r²SCAN predicts that ZrNbC2 (R-3m, no. 166) has a hyperbolic bandwidth of 0.00 eV, a CIE 1976 a,b chroma of 12, a lightness index L* of 62, a CIELAB red–green component of 1, a CIE 1976 colour parameter b* of -12 and a plasma energy (minimum over polarisation directions) of 5.57 eV.